Simulation summary

| crystal | functional | remark | electronic dielectric constant | static dielectric constant |
|---|---|---|---|---|
| amorphous NbTaTiO<sub>x</sub> (Nb:Ta:Ti = 40:30:30) | r2SCAN+rVV10 | a learned potential made the glass | 4.87 | 25.3 |
| amorphous tin indium zinc oxide (Sn<sub>0.62</sub>In<sub>0.26</sub>Zn<sub>0.12</sub>O<sub>1.75</sub>) | r2SCAN+rVV10 | a learned potential made the glass | 4.32 | 14.4 |
| amorphous Zr-Si-O-N (cation ratio Zr:Si = 76:24, N/(N+O) = 0.32) | r2SCAN+rVV10 | a learned potential made the glass | 5.12 | 21.6 |
| amorphous Ge26Se52Te22 | r2SCAN+rVV10 | a learned potential made the glass | 7.60 | 10.8 |
| amorphous TiLaAlO<sub>x</sub> (Ti:La:Al = 57:31:12) | r2SCAN+rVV10 | a learned potential made the glass | 4.63 | 24.8 |
| amorphous La-Hf-Si-O-N (cation ratio La:Hf:Si = 46:38:16, N/(N+O) = 0.06) | r2SCAN+rVV10 | a learned potential made the glass | 4.05 | 19.9 |
| amorphous ZrHfLuTiO<sub>x</sub> (Zr:Hf:Lu:Ti = 51:29:12:8) | r2SCAN+rVV10 | a learned potential made the glass | 4.64 | 21.8 |
| amorphous BiPbO<sub>x</sub> (Bi:Pb = 50:50) | r2SCAN+rVV10 | a learned potential made the glass; the cells have voids | 5.13 | 23.0 |